Computed values

* Li2 O4 Rb2 Rh1 [C2/m]: r2SCAN magnetisation 0.10 T